First-principles data

| Formula | Symmetry | Case | Method | Remark | Result |
|---|---|---|---|---|---|
| Ge₆O₈Si | F-43m, #216 | - | DFT (r2SCAN) | - | average volume per atom 16.1 Å^3/atom |
| AgFe2SbTe4 | Aem2 | +1.2% biaxial strain in the (001) plane | SevenNet-0 (machine-learned potential) | - | elastic strain energy 0.299 meV atom⁻¹; average in-plane normal stress (+ tensile, − compressive) 0.144 GPa |
| HLuTe | P-6m2, #187 | (11-20) surface, 7.7 Å thick | r2SCAN+D3(BJ)-ATM+SOC | - | surface ionisation energy 5.10 eV |
| CuMgPd₄ | C2/m, #12 | - | DFT (r2SCAN) | - | partial DOS of Pd 4d states at EF per eV and Pd atom 0.46; partial DOS of Cu 3d states at EF per eV and Cu atom 0.17 |
| Al3P2As | P3m1 | - | PET-MAD-S 1.6 (machine-learned potential) | - | C44 39.78 GPa; ν_VRH 0.251; theoretical Vickers hardness (Hv, empirical model) 6.768 GPa; longitudinal sound speed in the polycrystalline material 6.906 km/s; shear sound speed (polycrystalline) 3.980 km/s; θD from elastic constants 474.6 K |
| MgO₆PtSr₂ | Fm-3m, #225 | - | DFT (r2SCAN) | - | average volume per atom 12.3 Å^3/atom |
| C₉H₁₀O₄ | P-1, #2 | - | r2SCAN+rVV10 | - | mh* at 9° from [110] 3.4 m0; mh* at 17° from [1−1−1] 6.6 m0; mh* at 20° from [101] 9.2 m0 |
| Cl₁₂Mn₃Rb₄Sn | Im-3m, #229 | 119Sn Mössbauer spectrum | r2SCAN+rVV10 | - | Sn isomer shift relative to CaSnO₃ or SnO₂ 4.35 mm/s; Mössbauer quadrupole splitting of tin 0.00 mm/s |
| rock-salt CaO | Fm-3m | interstitial Ni | r2SCAN, against HSE06's band edges | - | donor ionization energy ΔED from the conduction band edge 1.50 eV; depth of the defect's deepest level from the nearer band edge 2.09 eV |
| Ba₂CaTe₃ | P-3m1, #164 | - | DFT (r2SCAN) | - | formation energy from the elements -2.03 eV per atom |
| S₄Sc₄Se | C2/m, #12 | - | RPBE | - | DFT (RPBE) adsorption energy for N* 0.52 eV |
| Chevrel-phase Mo₆S₈Yb | - | - | DFT (r2SCAN) | - | electronic density of states at the Fermi level N(EF) 0.79 per eV per atom |
| BaAg2SnGe | I4mm | - | DFT (r2SCAN) | - | Drude plasma energy ħΩ_p 5.15 eV; RMS Fermi velocity 8.52 ×10⁵ m/s; ρ·λ 16.2 ×10⁻¹⁶ Ω m²; minimum unscreened plasma frequency 4.62 eV; largest principal plasma frequency 6.07 eV; ρλ product along the best axis 12.7 ×10⁻¹⁶ Ω m² |
| Cl₂NbSe₂ | P-1, #2 | - | HSE06 with spin–orbit coupling | - | undoped electrical conductivity over relaxation time along the best-conducting direction at 900 K 0.00020 ×10¹⁸ per Ω m s; intrinsic conductivity per relaxation time σ/τ at 900 K along the second most conductive axis 0.00012 ×10¹⁸ per Ω m s; smallest eigenvalue of the σ/τ tensor at zero doping and 900 K 3.9e-05 ×10¹⁸ per Ω m s |
| GeS₄Th | I4₁/amd, #141 | - | r2SCAN+rVV10 shifted to the HSE06 gap | - | zero-frequency electronic refractive index 2.52; high-frequency dielectric constant 6.36; refractive index at 589 nm 2.75; long-wavelength birefringence 0.276; 589 nm birefringence 0.455; photon energy at which the direct absorption coefficient reaches 1 μm⁻¹ 2.21 eV |
| amorphous SrTiO3 | - | Al on Ti's site | hybrid DFT (HSE06) | this method missed its lab check; a learned potential made the glass; often inside a band | spread (1σ) across sites of the vertical defect level above Ev for charge -1 to 0 0.03 eV |